Ag6Ti2MnF18 (P-3m1) by PBE+U -> volume of the unit cell 430.6 Å³, number of atoms in the cell 27, volume per atom 15.95 Å³
LiAc2OsSe6 (Fm-3m) by r²SCAN -> cell volume V 961.5 Å³, number of formula units Z 4
LaOBr (P4/nmm) by GGA-PBEsol -> cell volume (6 atoms) 124.4 Å³, volume per atom 20.74 Å³
SnZn3O4 (P3m1) by GGA-PBE -> volume of the conventional unit cell 111.1 Å³, number of atoms in the cell 8, volume per atom 13.89 Å³
Rh$_5$Ti (Cmmm, #65) by GGA-PBEsol -> conventional cell volume 164.0 Å³, number of formula units Z 2
Zn$_3$Hg$_2$S$_5$ (R3m, #160) by LDA -> volume of the conventional unit cell (hexagonal axes) 636.7 Å³, number of formula units Z 3
Sc2InYN4 (Cmmm) by r²SCAN -> unit cell volume (16 atoms) 201.8 Å³, volume per atom 12.61 Å³
TaGeSi (P3$_2$12, #153) by MACE-MPA-0 (machine-learned potential) -> unit cell volume 137.0 Å³, number of atoms in the cell 9
InGaN2 (R-3m) by MACE-MPA-0 (machine-learned potential) -> cell volume (hexagonal axes) 135.6 Å³, number of formula units Z 3
Li$_3$Bi (lithium bismuthide) (Cmcm, #63) by GGA-PBEsol -> unit cell volume 328.3 Å³, number of formula units Z 4, volume per atom 20.52 Å³
USeAs (P4/nmm, #129) by PET-OMat-S (machine-learned potential) -> volume of the conventional unit cell 132.3 Å³, number of atoms in the cell 6
Lu$_2$Sr$_2$O$_5$ (P4/mmm, #123) by r²SCAN -> unit cell volume 143.9 Å³, number of formula units Z 1